Simulation summary

With HSE06+D3, we obtain for PbSbO2Cl in I4mm a volume of the conventional unit cell (Z = 2) of 177.2 Å³.
Calculations on CdHgZnTe3 in P3m1 with PET-OMAD-S (machine-learned potential) yield a volume of the conventional unit cell (Z = 1) of 193.5 Å³.
With r²SCAN, we obtain for ordered Ta0.75Nb0.25 in P4/mmm a volume of the conventional unit cell (4 atoms) of 72.12 Å³.
Calculations on CsRb2MoO5 in I4/mcm with r²SCAN+U yield a volume of the conventional unit cell of 771.8 Å³ and a number of atoms in the cell of 36.
Calculations on LaCuTeSe in Pmmn with r²SCAN yield a volume of the conventional unit cell of 215.0 Å³ and a number of atoms in the cell of 8.
With r²SCAN, we obtain for LaOsPtP2 in P4/nmm a volume of the conventional unit cell (Z = 2) of 174.2 Å³.
With MACE-MPA-0 (machine-learned potential), we obtain for Pt3CuSi6 in R-3m a volume of the conventional unit cell (hexagonal axes, Z = 3) of 476.7 Å³.
With DFT-LDA, we obtain for ordered Sn0.2Ge0.8Se0.4Te0.6 in I4mm a volume of the conventional unit cell (20 atoms) of 506.8 Å³.
With GGA-PBE, we obtain for La3LuS4 in Pm-3m a volume of the conventional unit cell of 194.0 Å³ and a number of formula units Z of 1.
Calculations on Ca2Rh12Si7 in P-3 with r²SCAN yield a volume of the conventional unit cell (Z = 1) of 311.0 Å³.
Calculations on hexagonal boron nitride with DFT-LDA yield a volume of the conventional unit cell of 34.85 Å³, a number of formula units Z of 2 and a volume per atom of 8.712 Å³.
With WC, we obtain for Mg2YSi2 in P4/mmm a volume of the conventional unit cell of 98.80 Å³ and a number of formula units Z of 1.
With DFT-LDA, we obtain for chalcopyrite silver indium ditelluride a volume of the conventional unit cell (Z = 4) of 506.0 Å³ and a volume per atom of 31.63 Å³.
With GGA-PBEsol, we obtain for CuMg3O4 in R-3m a volume of the conventional unit cell (hexagonal axes) of 224.9 Å³ and a number of formula units Z of 3.
With r²SCAN, we obtain for Pt8Cu4Pb in I4/mmm a volume of the conventional unit cell of 395.7 Å³ and a number of atoms in the cell of 26.
With r²SCAN, we obtain for A15 Nb3Ir a volume of the conventional unit cell of 136.5 Å³ and a number of atoms in the cell of 8.
Calculations on ordered Ge0.5Sn0.5O2 in Cmmm with GGA-PBE yield a volume of the conventional unit cell of 133.3 Å³ and a number of atoms in the cell of 12.
With PET-OMat-S (machine-learned potential), we obtain for CaPt2GaSi in I4mm a volume of the conventional unit cell (Z = 2) of 182.5 Å³.
With HSE, we obtain for Zr2Al in Cmcm a volume of the conventional unit cell (12 atoms) of 245.7 Å³ and a volume per atom of 20.47 Å³.
With GGA-PBEsol, we obtain for Cd2ZnS3 in I-4m2 a volume of the conventional unit cell of 273.9 Å³, a number of atoms in the cell of 12 and a volume per atom of 22.82 Å³.
Calculations on InVC2 in R3m with GGA-PBEsol yield a volume of the conventional unit cell (hexagonal axes) of 163.5 Å³ and a number of atoms in the cell of 12.
Calculations on double perovskite Sr2FeIrO6 in C2/m with HSE yield a volume of the conventional unit cell of 241.6 Å³, a number of formula units Z of 2 and a volume per atom of 12.08 Å³.
Calculations on PtSn4 in Ccce with PET-MAD-S 1.6 (machine-learned potential) yield a volume of the conventional unit cell of 480.5 Å³ and a number of formula units Z of 4.
Calculations on TiSn3Sb5 in C2/m with r²SCAN+rVV10 yield a volume of the conventional unit cell (36 atoms) of 974.9 Å³.
With GGA-PBE, we obtain for Si2CGe in P3m1 a volume of the conventional unit cell (4 atoms) of 62.22 Å³ and a volume per atom of 15.55 Å³.
Calculations on Mg2Al2Se5 in P-3m1 with r²SCAN+rVV10 yield a volume of the conventional unit cell (Z = 1) of 208.3 Å³ and a volume per atom of 23.14 Å³.
Calculations on NbRuIrMo in Pmmm with HSEsol yield a volume of the conventional unit cell (4 atoms) of 58.80 Å³.
Calculations on Ca6HfO8 in Fm-3m with MACE-MPA-0 (machine-learned potential) yield a volume of the conventional unit cell of 886.8 Å³ and a number of atoms in the cell of 60.
With GGA-PBEsol, we obtain for Pb2TiSnO6 in Pmm2 a volume of the conventional unit cell (Z = 1) of 135.4 Å³.
Calculations on LuTaO4 (lutetium orthotantalate) in P21 with GGA-PBEsol yield a volume of the conventional unit cell of 137.5 Å³, a number of atoms in the cell of 12 and a volume per atom of 11.46 Å³.
With PET-OMat-S (machine-learned potential), we obtain for MoPt2Cu in Cmmm a volume of the conventional unit cell (8 atoms) of 116.6 Å³.
Calculations on Hf2ZrC3 in P-3m1 with GGA-PBEsol yield a volume of the conventional unit cell (6 atoms) of 74.32 Å³.